{"formula": "CoNiCuAl2", "sg": "P3m1", "case": "(11-20) slab, film thickness 7.8 Å", "xc": "PBEsol", "average DOS within approximately ±0.2 eV of the Fermi level [states/eV per atom]": 0.700}
{"formula": "TiRu2Al5", "sg": "P2/m", "case": "with the lattice vectors of TiNi2Al5", "xc": "HSE12s", "average DOS within approximately ±0.2 eV of the Fermi level [states/eV per atom]": 0.458}
{"formula": "Ti3NiRh2", "sg": "P4/mmm", "case": "on the lattice of Ti3IrRh2", "xc": "r2SCAN", "average DOS within approximately ±0.2 eV of the Fermi level [states/eV per atom]": 1.255}
{"formula": "TiTaCo2Al4", "sg": "Pmm2", "case": "ε_biax = +1.5% in the (010) plane, all other strains zero", "xc": "r2SCAN", "average DOS within approximately ±0.2 eV of the Fermi level [states/eV per atom]": 0.384, "E(ε) − E(0) [meV/atom]": 6.801, "mean in-plane stress σ_∥ (positive = tensile) [GPa]": 5.150}
{"formula": "MoCo5", "sg": "Cmmm", "xc": "PBEsol", "average DOS within approximately ±0.2 eV of the Fermi level [states/eV per atom]": 1.312, "spin polarisation in the vicinity of the Fermi level [%]": -23.15, "Voigt–Reuss–Hill shear modulus [GPa]": 128.3, "E_Hill [GPa]": 327.6, "highest spin magnetic moment among all atomic sites [Bohr magnetons]": 1.129, "Voigt-Reuss-Hill Poisson ratio ν_VRH": 0.276}
{"formula": "ScZr4In", "sg": "Cmmm", "xc": "HSE06", "average DOS within approximately ±0.2 eV of the Fermi level [states/eV per atom]": 0.691}
{"formula": "B2 RuGa", "case": "(001) plane strained biaxially by +1.5%", "xc": "TM", "average DOS within approximately ±0.2 eV of the Fermi level [states/eV per atom]": 0.884, "average Fermi velocity [10⁵ m/s]": 4.849, "E(ε) − E(0) [meV/atom]": 5.857, "mean in-plane stress σ_∥ (positive = tensile) [GPa]": 4.391}
{"formula": "MoPd7", "sg": "I4/mmm", "case": "(100) slab, film thickness 5.8 Å", "xc": "PBEsol", "average DOS within approximately ±0.2 eV of the Fermi level [states/eV per atom]": 1.238}
{"formula": "GeSiC3", "sg": "Imm2", "xc": "PBEsol", "average DOS within approximately ±0.2 eV of the Fermi level [states/eV per atom]": 0.082}
{"formula": "L12 Au3Cu", "xc": "r2SCAN", "remark": "doubtful", "average DOS within approximately ±0.2 eV of the Fermi level [states/eV per atom]": 0.319}
{"formula": "ZrRuSi", "sg": "P-62m", "xc": "HSE06", "average DOS within approximately ±0.2 eV of the Fermi level [states/eV per atom]": 0.335}
{"formula": "Ag3Al", "sg": "Pmm2", "xc": "SCAN", "remark": "doubtful: the k-mesh, or the interpolation on it, may be too coarse", "average DOS within approximately ±0.2 eV of the Fermi level [states/eV per atom]": 0.282}